Calculated properties

amorphous Hf74Al26 oxynitride with 34% N was studied in r²SCAN+rVV10 (remark: a learned potential made the glass), where its S_vib(300 K) equals 2.29 k_B per atom and its phonon zero-point energy equals 73.0 meV atom⁻¹. Within r2SCAN, ZrFe4Ge6 (space group I-42m) is found to have a formation energy relative to the convex hull of 160 meV atom⁻¹, an atomisation energy per atom of 4.39 eV atom⁻¹, a DOS at E_F of 0.06 per eV per atom, a bare Sommerfeld coefficient of 1.5 mJ/(mol K²) and a crystal density of 7.66 g/cm³.